Simulation summary

With r2SCAN, we obtain for tetragonal In2SeBr6 (I4/m, No. 87) a cell volume V (18 atoms) of 566.5 Å³ and a volume per atom of 31.47 Å³. Calculations on monoclinic Ti2NbMo5 (C2/m, No. 12) with r2SCAN yield a cell volume V of 254.8 Å³, a number of atoms in the cell of 16 and a volume per atom of 15.93 Å³. With r2SCAN, we obtain for Be2ZnP2 (P-3m1) a cell volume V of 68.00 Å³, a number of atoms in the cell of 5 and a volume per atom of 13.60 Å³. Calculations on orthorhombic CaMg2Co (Cmcm, No. 63) with r2SCAN yield a cell volume V of 343.2 Å³, a number of formula units Z of 4 and a volume per atom of 21.45 Å³.